Computed values

## Re-Rh-Ir compound ReRh2Ir (#156)
DFT-r2SCAN results
unit cell volume (4 atoms): 56.40 Å³

## Rb6O2ClBr (#65)
MACE-MPA-0 (machine-learned potential) results
unit cell volume: 665.7 Å³
number of formula units Z: 2

## CdCN2 (P63/mmc)
r2SCAN+D4 results
unit cell volume: 104.4 Å³
number of formula units Z: 2

## La4V3SiO16 (C2)
r2SCAN+U results
unit cell volume: 721.0 Å³
number of formula units Z: 2

## CsLiTiF6 (P312)
DFT (LDA) results
unit cell volume (9 atoms): 142.3 Å³

## hexagonal Na3P
r2SCAN+rVV10 results
unit cell volume (Z = 2): 182.3 Å³
volume per atom: 22.79 Å³

## wurtzite InAs (P63mc)
DFT-PBEsol results
unit cell volume: 113.0 Å³
number of atoms in the cell: 4
volume per atom: 28.25 Å³

## cubic KNbO3
DFT-PBE results
unit cell volume (5 atoms): 65.30 Å³
volume per atom: 13.06 Å³

## cesium lithium cadmium telluride (CsLiCdTe2) (#119)
DFT-HSE06 results
unit cell volume: 346.2 Å³
number of formula units Z: 2

## Fe-Ni-Pd compound FeNi3Pd4 (#12)
DFT-r2SCAN results
unit cell volume: 209.8 Å³
number of formula units Z: 2

## B2 YAu
DFT-PBE results
unit cell volume: 46.88 Å³
number of formula units Z: 1
volume per atom: 23.44 Å³

## Ga3AlAs3Sb (Pmm2)
PBE+D3 results
unit cell volume (8 atoms): 200.4 Å³

## Pb2Sc5Zr2N6 (I4/mmm)
r2SCAN+rVV10 results
unit cell volume: 459.6 Å³
number of formula units Z: 2

## Pb3C2Ge (#156)
DFT-PBE results
unit cell volume: 287.1 Å³
number of atoms in the cell: 12

## Ba-Al-Ag compound Ba2Al3Ag (#166)
DFT-PBEsol results
unit cell volume (hexagonal axes): 442.9 Å³
number of formula units Z: 3

## Ag2NiAu (Cmmm)
HISS results
unit cell volume (Z = 2): 125.6 Å³

## MgSnS2 (P4mm)
DFT (LDA) results
unit cell volume: 91.16 Å³
number of atoms in the cell: 4

## Ca4FeMnNiC5 (#8)
PET-OMat-S (machine-learned potential) results
unit cell volume: 386.5 Å³
number of formula units Z: 2

## silver copper lead telluride (Ag2CuPbTe4) (#121)
SevenNet-l3i5 (machine-learned potential) results
unit cell volume (16 atoms): 527.4 Å³
volume per atom: 32.96 Å³

## Ag-Pb compound AgPb3 (#225)
rSCAN results
unit cell volume: 443.7 Å³
number of atoms in the cell: 16

## TaMo3N4 (P-3m1)
optB88-vdW results
unit cell volume: 83.10 Å³
number of atoms in the cell: 8
volume per atom: 10.39 Å³

## Li-Eu-Hg compound Li2Eu2Hg (#127)
PBE+U results
unit cell volume: 295.9 Å³
number of formula units Z: 2
volume per atom: 29.59 Å³

## cadmium mercury zinc telluride (CdHgZn2Te4) (#8)
DFT-r2SCAN results
unit cell volume (16 atoms): 509.7 Å³

## Nb-Pt compound NbPt (#51)
DFT-r2SCAN results
unit cell volume: 64.90 Å³
number of formula units Z: 2
volume per atom: 16.22 Å³

## Ti2SSeTe2 (P3m1)
DFT (LDA) results
unit cell volume: 131.5 Å³
number of atoms in the cell: 6

## Mg3HfTi2Ir3Ga3 (#44)
DFT-HSE06 results
unit cell volume (Z = 2): 366.9 Å³

## Bi2Sb2Se3Te3 (#10)
DFT (LDA) results
unit cell volume (10 atoms): 294.0 Å³

## Pb-Sn compound PbSn (#119)
DFT-PBEsol results
unit cell volume: 115.9 Å³
number of formula units Z: 2
volume per atom: 28.98 Å³

## LaAuSi (P-6m2)
r2SCAN+rVV10 results
unit cell volume: 69.51 Å³
number of formula units Z: 1

## Fe-Co-Pt-Cu compound Fe2CoPt4Cu (#99)
DFT-r2SCAN results
unit cell volume (Z = 1): 109.2 Å³

## Ti2TaMoAl8 (Pm)
PET-OMAD-S (machine-learned potential) results
unit cell volume: 184.8 Å³
number of formula units Z: 1

## NaAgCdPbO4 (I-4)
MACE-MPA-0 (machine-learned potential) results
unit cell volume (Z = 2): 283.3 Å³